{"formula": "Ag1 Ba4 O12 Zr3", "sg": "Im-3m", "xc": "r2SCAN", "position of the reflectivity dip [nm]": 530, "R at the reflectance dip [%]": 6}
{"formula": "Ba2 Co1 N2", "sg": "I4/mmm", "xc": "r2SCAN", "Co–N nearest-neighbor distance [angstrom]": 1.77, "Ba–N nearest-neighbor distance [angstrom]": 2.79}
{"formula": "Y2CH", "sg": "R-3m", "case": "gap: HSE06, wavelength: 365, period: 100, width: 30, height: 150", "xc": "Meep, on PBEsol", "extinction ratio of the wire grid at 365 nm [dB]": 22.3, "WGP transmittance at 365 nm [%]": 66}
{"formula": "Fe2 O4 Yb1", "sg": "R-3m", "xc": "revPBE+D3", "remark": "D3 may have made this false", "ΔEf [eV atom⁻¹]": -1.79}
{"formula": "Au2 Nb1", "sg": "P6/mmm", "xc": "PBEsol + SOC", "electron-phonon coupling parameter λep": 0.21, "partial λ of the lowest three phonon branches relative to λ_tot [%]": 22, "SC transition temperature (Tc) [K]": 0.00, "Tc (anisotropic) [K]": 0.00, "electronic heat capacity coefficient renormalised by electron-phonon coupling [mJ/(K² mol of formula units)]": 2.5, "density of states at the Fermi level for both spins [per eV per atom]": 0.29}
{"formula": "kesterite-type Cu2ZnGeS4", "case": "holes", "xc": "r2SCAN + SOC", "remark": "The undoped crystal's own electrons and holes change the coefficient by 10 μV/K or more up to 10¹⁸ per cm³ at 900 K, and the second set's often at heavier doping and lower temperature too. Those values hang on the gap, and on giving electrons and holes the same relaxation time. r2SCAN usually makes a gap too narrow. HSE06 gives these bands a gap of 1.91 eV", "highest power factor normalised by the relaxation time at 300 K with a Seebeck coefficient of magnitude no less than 100 microvolts per K [×10¹⁰ W/(m K² s)]": 17}
{"formula": "half-Heusler ScPtSb", "sg": "F-43m", "xc": "r2SCAN", "ΔEf [eV atom⁻¹]": -1.31}
{"formula": "Co3 La1 P2", "sg": "C2/m", "xc": "r2SCAN", "Co–P nearest-neighbor distance [angstrom]": 2.17, "La–P nearest-neighbor distance [angstrom]": 2.95}
{"formula": "Cr1 Sb1 Zr1", "sg": "Pnma", "case": "[010] axis strained uniaxially by +1.6%", "xc": "PBEsol", "average volume per atom [A^3/atom]": 18.8}
{"formula": "Ag2 O7 S2(001) slab", "sg": "P-1", "case": "a half-occupied layer of O termination above a half-occupied layer of O and S", "xc": "r2SCAN", "azimuthally averaged tensile surface stress [N/m]": 0.5}
{"formula": "Ba2 Mo1 O6 Zn1", "sg": "Fm-3m", "case": "cobalt-on-zinc substitution (Co_Zn)", "xc": "r2SCAN with HSE06 band edges", "remark": "further charges may be stable", "(+2/+3) thermodynamic transition level above the valence band edge [eV]": 1.48, "(+2/+3) thermodynamic transition level below the conduction band edge [eV]": 2.14, "(+1/+2) thermodynamic transition level above the valence band edge [eV]": 1.70, "(+1/+2) thermodynamic transition level below the conduction band edge [eV]": 1.92, "(0/+1) thermodynamic transition level above the valence band edge [eV]": 2.04, "(0/+1) thermodynamic transition level below the conduction band edge [eV]": 1.59}
{"formula": "Ba3 O9 Ta2 V1", "sg": "P-3m1", "xc": "r2SCAN+U", "phonon free energy Fph(50 K) [meV atom⁻¹]": 57, "phonon free energy Fph(100 K) [meV atom⁻¹]": 55, "phonon free energy Fph(200 K) [meV atom⁻¹]": 44, "phonon free energy Fph(298 K) [meV atom⁻¹]": 24, "phonon free energy Fph(600 K) [meV atom⁻¹]": -74, "phonon free energy Fph(1000 K) [meV atom⁻¹]": -260}